crystal, space group, method, result
Y6NiBr10, P-1, MACE-MPA-0 (machine-learned potential), volume of the unit cell 559.9 Å³; number of formula units Z 1
Ga4As2O9, Pbam, r²SCAN, unit-cell volume 369.3 Å³; number of atoms in the cell 30
Pb4STe3, C2/m, GGA-PBEsol, unit cell volume 500.5 Å³; number of atoms in the cell 16; volume per atom 31.28 Å³
CrRhNi2, I-4m2, MACE-MPA-0 (machine-learned potential), unit cell volume (Z = 2) 96.42 Å³; volume per atom 12.05 Å³
Pd3Cu, I4/mmm, r²SCAN, unit-cell volume 113.2 Å³; number of atoms in the cell 8
LiBaTeF, P4/nmm, HSE, unit cell volume (Z = 2) 197.5 Å³
marcasite lithium superoxide, -, r²SCANh, unit cell volume (Z = 2) 54.18 Å³
HfTiTe4, P-3m1, PBE+D3(BJ), conventional cell volume 161.0 Å³; number of formula units Z 1
VMoN2, Pmma, r²SCAN, conventional cell volume 74.74 Å³; number of atoms in the cell 8; volume per atom 9.342 Å³
Sn3Zr3P5N3, P-6, MACE-MPA-0 (machine-learned potential), unit cell volume 340.7 Å³; number of atoms in the cell 14
olivine manganese(III) phosphate, -, r²SCAN+U+rVV10, cell volume V 269.3 Å³; number of atoms in the cell 24
Cs2TeI6, Fm-3m, r²SCANh, cell volume 1674 Å³; number of atoms in the cell 36
Ga7N2P2As3, R3m, SCAN+rVV10, cell volume V (hexagonal axes) 778.8 Å³; number of atoms in the cell 42; volume per atom 18.54 Å³
Zn3WN4, P-43m, HSE, cell volume 97.84 Å³; number of atoms in the cell 8
Ba2HfReO6, P4/mmm, SevenNet-l3i5 (machine-learned potential), volume of the unit cell 142.1 Å³; number of formula units Z 1; volume per atom 14.21 Å³
Li4MgPt2Zn, P-4m2, r²SCAN, volume of the unit cell (8 atoms) 114.8 Å³
BaAg2Br8, I422, optB88-vdW, unit-cell volume (22 atoms) 723.2 Å³
PNbO4, Cmmm, LDA, unit cell volume 110.7 Å³; number of atoms in the cell 12; volume per atom 9.228 Å³
TiPd2Bi, P4/mmm, r²SCAN, unit cell volume 73.40 Å³; number of atoms in the cell 4
potassium hexafluoropalladate(IV), P-3m1, r²SCAN+D3(BJ), unit-cell volume (Z = 1) 127.5 Å³; volume per atom 14.16 Å³
antifluorite magnesium stannide, Fm-3m, GGA-PBE, volume of the conventional unit cell (12 atoms) 316.7 Å³
Ga4SbAs3, P3m1, GGA-PBEsol, conventional cell volume 193.1 Å³; number of formula units Z 1
Sr3Ni6Sb4As2, Immm, r²SCAN, cell volume V 600.0 Å³; number of formula units Z 2; volume per atom 20.00 Å³
Ni2TaIn, P4/mmm, r²SCAN, volume of the conventional unit cell 59.92 Å³; number of formula units Z 1; volume per atom 14.98 Å³
aluminum, -, MEAM (force field), unit cell volume (4 atoms) 66.17 Å³; volume per atom 16.54 Å³
Pt6Zn3Al2Ga, Cmmm, HSE, unit-cell volume (Z = 2) 344.8 Å³
cesium hexachlorotantalate, Pmn21, r²SCAN, cell volume V (16 atoms) 540.0 Å³
Ga4AlN5, I-4, PET-OMAD-S (machine-learned potential), cell volume 224.0 Å³; number of formula units Z 2
Sn2Ge2TeSe3, Cm, r²SCAN, volume of the conventional unit cell 432.8 Å³; number of formula units Z 2
MgAcGeBr, R-3m, r²SCAN+D3(BJ)-ATM, "unit cell volume (hexagonal axes, Z = 6) 739.5 Å³"
Ag6Mo10O33, P-1, HSE06+D3, cell volume 645.8 Å³; number of atoms in the cell 49
AlBr2F, Immm, r²SCAN+rVV10, unit cell volume 166.6 Å³; number of formula units Z 2